DFT results

At the r²SCAN level, cubic Hf3NbN (Pm-3m) shows an energy above the convex hull of 67 meV per atom, a cohesive energy Ec of 6.84 eV/atom, a density of states at the Fermi level of 0.51 per eV per atom, a band value of the electronic specific heat coefficient of 6.05 mJ/(mol K²), a crystal density of 12.14 g/cc and a formation energy with SOC of -0.778 eV/atom. At the r²SCAN level, Ti3PN (Cmcm) shows an energy above the convex hull of 0.0 meV per atom, a cohesive energy Ec of 5.99 eV/atom, a density of states at the Fermi level of 0.42 per eV per atom, a band value of the electronic specific heat coefficient of 4.90 mJ/(mol K²) and a crystal density of 4.98 g/cc. According to r²SCAN, Rh2Pt5 (C2/m) has an energy above the convex hull of 4 meV per atom, a cohesive energy Ec of 5.63 eV/atom, a density of states at the Fermi level of 1.24 per eV per atom, a band value of the electronic specific heat coefficient of 20.44 mJ/(mol K²), a crystal density of 18.73 g/cc and a formation energy with SOC of -0.023 eV/atom. At the r2SCAN+rVV10 level, tetragonal InSn2Sb3 (I4/mmm) shows an energy above the convex hull of 52 meV per atom, a cohesive energy Ec of 3.02 eV/atom, a density of states at the Fermi level of 0.50 per eV per atom, a band value of the electronic specific heat coefficient of 7.02 mJ/(mol K²), a crystal density of 7.04 g/cc and a formation energy with SOC of -0.023 eV/atom. At the r²SCAN level, CePt2AlSi (P4/nmm) shows an energy above the convex hull of 0.0 meV per atom, a cohesive energy Ec of 5.91 eV/atom, a density of states at the Fermi level of 0.66 per eV per atom, a band value of the electronic specific heat coefficient of 7.80 mJ/(mol K²), a crystal density of 10.57 g/cc and a formation energy with SOC of -1.183 eV/atom. At the r²SCAN level, ZrTa5C5 (C2/m) shows an energy above the convex hull of 41 meV per atom, a cohesive energy Ec of 8.34 eV/atom, a density of states at the Fermi level of 0.29 per eV per atom, a band value of the electronic specific heat coefficient of 7.4 mJ/(mol K²), a crystal density of 13.03 g/cc and a formation energy with SOC of -0.741 eV/atom. At the r²SCAN level, tetragonal BaAg2Zn2 (I4/mmm) shows an energy above the convex hull of 46 meV per atom, a cohesive energy Ec of 2.35 eV/atom, a density of states at the Fermi level of 0.42 per eV per atom, a band value of the electronic specific heat coefficient of 4.90 mJ/(mol K²) and a crystal density of 6.94 g/cc. At the r²SCAN level, hexagonal Hf3NiRh2Ga3 (P-62m) shows an energy above the convex hull of 0.0 meV per atom, a cohesive energy Ec of 5.61 eV/atom, a density of states at the Fermi level of 0.40 per eV per atom, a band value of the electronic specific heat coefficient of 8.46 mJ/(mol K²), a crystal density of 11.57 g/cc and a formation energy with SOC of -0.816 eV/atom. According to r²SCAN, orthorhombic V2Cr3Si3 (Ibam) has an energy above the convex hull of 15 meV per atom, a cohesive energy Ec of 4.60 eV/atom, a density of states at the Fermi level of 0.58 per eV per atom, a band value of the electronic specific heat coefficient of 10.88 mJ/(mol K²) and a crystal density of 5.59 g/cc. At the r²SCAN level, Hf4C2Bi (R-3m) shows an energy above the convex hull of 62 meV per atom, a cohesive energy Ec of 6.81 eV/atom, a density of states at the Fermi level of 0.50 per eV per atom, a band value of the electronic specific heat coefficient of 8.19 mJ/(mol K²), a crystal density of 12.86 g/cc and a formation energy with SOC of -0.667 eV/atom. According to r²SCAN, rhombohedral Rb4CaPu3O8 (R-3m) has an energy above the convex hull of 0.0 meV per atom, a cohesive energy Ec of 5.03 eV/atom, a density of states at the Fermi level of 0.48 per eV per atom, a band value of the electronic specific heat coefficient of 17.9 mJ/(mol K²), a crystal density of 7.17 g/cc and a formation energy with SOC of -2.689 eV/atom. According to r²SCAN, tetragonal Nb4FeCo (I422) has an energy above the convex hull of 73 meV per atom, a cohesive energy Ec of 5.85 eV/atom, a density of states at the Fermi level of 0.84 per eV per atom, a band value of the electronic specific heat coefficient of 11.94 mJ/(mol K²) and a crystal density of 8.55 g/cc. At the r²SCAN level, triclinic ZrFe3Co3Ga6 (P-1) shows an energy above the convex hull of 36 meV per atom, a cohesive energy Ec of 4.20 eV/atom, a density of states at the Fermi level of 0.54 per eV per atom, a band value of the electronic specific heat coefficient of 16.5 mJ/(mol K²) and a crystal density of 8.01 g/cc. According to r²SCAN, Au4In2Ge (P-1) has an energy above the convex hull of 60 meV per atom, a cohesive energy Ec of 3.30 eV/atom, a density of states at the Fermi level of 0.34 per eV per atom, a band value of the electronic specific heat coefficient of 5.53 mJ/(mol K²), a crystal density of 12.27 g/cc and a formation energy with SOC of -0.106 eV/atom. According to r²SCAN, Ca3PdAl3Ge2 (P-62m) has an energy above the convex hull of 1 meV per atom, a cohesive energy Ec of 3.91 eV/atom, a density of states at the Fermi level of 0.33 per eV per atom, a band value of the electronic specific heat coefficient of 6.93 mJ/(mol K²) and a crystal density of 4.10 g/cc. At the r²SCAN level, V5Ge2Si (I4/mcm) shows an energy above the convex hull of 0.0 meV per atom, a cohesive energy Ec of 4.98 eV/atom, a density of states at the Fermi level of 0.46 per eV per atom, a band value of the electronic specific heat coefficient of 8.72 mJ/(mol K²) and a crystal density of 6.62 g/cc. At the r²SCAN level, Fe3Ni2Pt2 (C2/m) shows an energy above the convex hull of 69 meV per atom, a cohesive energy Ec of 5.14 eV/atom, a density of states at the Fermi level of 0.63 per eV per atom, a band value of the electronic specific heat coefficient of 10.36 mJ/(mol K²), a crystal density of 12.59 g/cc and a formation energy with SOC of -0.186 eV/atom. According to r2SCAN+rVV10, monoclinic PdBiSb (P21/m) has an energy above the convex hull of 47 meV per atom, a cohesive energy Ec of 3.50 eV/atom, a density of states at the Fermi level of 0.44 per eV per atom, a band value of the electronic specific heat coefficient of 3.09 mJ/(mol K²), a crystal density of 9.70 g/cc and a formation energy with SOC of -0.225 eV/atom. According to r²SCAN, orthorhombic ScRuP (Pnma) has an energy above the convex hull of 57 meV per atom, a cohesive energy Ec of 5.80 eV/atom, a density of states at the Fermi level of 0.33 per eV per atom, a band value of the electronic specific heat coefficient of 2.37 mJ/(mol K²) and a crystal density of 6.51 g/cc. At the r²SCAN level, tetragonal V5Ge2B (I4/mcm) shows an energy above the convex hull of 49 meV per atom, a cohesive energy Ec of 5.16 eV/atom, a density of states at the Fermi level of 0.54 per eV per atom, a band value of the electronic specific heat coefficient of 10.24 mJ/(mol K²) and a crystal density of 6.88 g/cc. At the r²SCAN level, LaMgNi10 (Pmmm) shows an energy above the convex hull of 58 meV per atom, a cohesive energy Ec of 4.45 eV/atom, a density of states at the Fermi level of 0.80 per eV per atom, a band value of the electronic specific heat coefficient of 22.6 mJ/(mol K²) and a crystal density of 7.84 g/cc. According to r2SCAN+rVV10, SrRhSi (P4/nmm) has an energy above the convex hull of 0.0 meV per atom, a cohesive energy Ec of 5.03 eV/atom, a density of states at the Fermi level of 0.43 per eV per atom, a band value of the electronic specific heat coefficient of 3.03 mJ/(mol K²) and a crystal density of 4.98 g/cc. At the r²SCAN level, rhombohedral YMg2Au4In (R-3m) shows an energy above the convex hull of 85 meV per atom, a cohesive energy Ec of 3.56 eV/atom, a density of states at the Fermi level of 0.35 per eV per atom, a band value of the electronic specific heat coefficient of 6.56 mJ/(mol K²), a crystal density of 10.77 g/cc and a formation energy with SOC of -0.616 eV/atom. At the r²SCAN level, tetragonal Zr2MoGa (P4/mmm) shows an energy above the convex hull of 93 meV per atom, a cohesive energy Ec of 5.31 eV/atom, a density of states at the Fermi level of 0.52 per eV per atom, a band value of the electronic specific heat coefficient of 4.96 mJ/(mol K²) and a crystal density of 7.77 g/cc. At the r²SCAN level, tetragonal CaMg4Ag5 (P4/mmm) shows an energy above the convex hull of 24 meV per atom, a cohesive energy Ec of 2.53 eV/atom, a density of states at the Fermi level of 0.35 per eV per atom, a band value of the electronic specific heat coefficient of 8.4 mJ/(mol K²) and a crystal density of 5.80 g/cc. At the r²SCAN level, orthorhombic TiCu2Ga3 (Cmmm) shows an energy above the convex hull of 66 meV per atom, a cohesive energy Ec of 3.74 eV/atom, a density of states at the Fermi level of 0.38 per eV per atom, a band value of the electronic specific heat coefficient of 5.34 mJ/(mol K²) and a crystal density of 7.59 g/cc. At the r²SCAN level, tetragonal RhSn4 (I41/acd) shows an energy above the convex hull of 39 meV per atom, a cohesive energy Ec of 3.90 eV/atom, a density of states at the Fermi level of 0.35 per eV per atom, a band value of the electronic specific heat coefficient of 4.15 mJ/(mol K²), a crystal density of 8.26 g/cc and a formation energy with SOC of -0.200 eV/atom. According to r²SCAN, trigonal ZrNiAuAl (P-3m1) has an energy above the convex hull of 33 meV per atom, a cohesive energy Ec of 4.98 eV/atom, a density of states at the Fermi level of 0.47 per eV per atom, a band value of the electronic specific heat coefficient of 4.44 mJ/(mol K²), a crystal density of 9.40 g/cc and a formation energy with SOC of -0.660 eV/atom. At the r²SCAN level, YSc3 (P-6m2) shows an energy above the convex hull of 45 meV per atom, a cohesive energy Ec of 4.01 eV/atom, a density of states at the Fermi level of 0.78 per eV per atom, a band value of the electronic specific heat coefficient of 7.36 mJ/(mol K²) and a crystal density of 3.43 g/cc. According to r²SCAN, Ca3Pt8Ga (R3m) has an energy above the convex hull of 64 meV per atom, a cohesive energy Ec of 5.39 eV/atom, a density of states at the Fermi level of 0.43 per eV per atom, a band value of the electronic specific heat coefficient of 12.1 mJ/(mol K²), a crystal density of 13.15 g/cc and a formation energy with SOC of -0.820 eV/atom. At the r²SCAN level, rhombohedral CuIn2SbO6 (R3) shows an energy above the convex hull of 92 meV per atom, a cohesive energy Ec of 4.31 eV/atom, a density of states at the Fermi level of 0.13 per eV per atom, a band value of the electronic specific heat coefficient of 3.1 mJ/(mol K²), a crystal density of 6.77 g/cc and a formation energy with SOC of -1.476 eV/atom. According to r²SCAN, tetragonal Sc4RuRh3 (I4/mmm) has an energy above the convex hull of 0.0 meV per atom, a cohesive energy Ec of 5.82 eV/atom, a density of states at the Fermi level of 0.30 per eV per atom, a band value of the electronic specific heat coefficient of 5.60 mJ/(mol K²) and a crystal density of 7.45 g/cc.